First-principles data

Formula  Functional  Remark  Result
crystalline Ta3AlN4 in contact with hafnium oxide, interfacial oxygen 4.5 nm⁻²  r2SCAN  a learned potential made the glass  Φm of the separated electrode 6.085 eV
BiHf in contact with zirconia  r2SCAN  a learned potential made the glass  Φm of the separated electrode 3.72 eV; unrelaxed W_sep 1.83 J/m2
Mn3Hf in contact with zirconia  r2SCAN  a learned potential made the glass  Φm of the separated electrode 3.752 eV; unrelaxed W_sep 3.538 J/m2
Be3Hf in contact with hafnium oxide  r2SCAN  a learned potential made the glass  Φm of the separated electrode 3.90 eV; unrelaxed W_sep 3.52 J/m2
Co3Ru in contact with zirconia  r2SCAN  a learned potential made the glass  Φm of the separated electrode 4.396 eV; unrelaxed W_sep 1.999 J/m2
largely disordered HfPb in contact with alumina, interfacial oxygen 7 nm⁻²  r2SCAN  a learned potential made the glass  Φm of the separated electrode 4.338 eV
Ta3Cr in contact with zirconia  r2SCAN  a learned potential made the glass  Φm of the separated electrode 3.983 eV; unrelaxed W_sep 3.498 J/m2
largely disordered Ti3Sr in contact with alumina, interfacial oxygen 4.5 nm⁻²  r2SCAN  a learned potential made the glass  Φm of the separated electrode 2.846 eV
largely disordered Cu3Nb on amorphous ZrO2 with 7 O/nm² between them  r2SCAN  a learned potential made the glass  Φm of the separated electrode 5.024 eV
Ti3Be in contact with hafnium oxide  r2SCAN  a learned potential made the glass  Φm of the separated electrode 3.64 eV; unrelaxed W_sep 3.94 J/m2
LaZn on amorphous HfO2  r2SCAN  a learned potential made the glass  Φm of the separated electrode 2.678 eV; unrelaxed W_sep 2.856 J/m2
crystalline TaVN2 on amorphous HfO2 with 2 O/nm² between them  r2SCAN  a learned potential made the glass  Φm of the separated electrode 4.601 eV; unrelaxed W_sep 3.411 J/m2
largely disordered AlHf in contact with alumina, interfacial oxygen 7 nm⁻²  r2SCAN  a learned potential made the glass  Φm of the separated electrode 3.813 eV
crystalline CuMo in contact with alumina, interfacial oxygen 4.5 nm⁻²  r2SCAN  a learned potential made the glass  Φm of the separated electrode 4.963 eV; unrelaxed W_sep 2.234 J/m2
LaNi in contact with alumina  r2SCAN  a learned potential made the glass  Φm of the separated electrode 2.57 eV; unrelaxed W_sep 2.63 J/m2
Mg3Zn on amorphous ZrO2  r2SCAN  a learned potential made the glass  Φm of the separated electrode 3.532 eV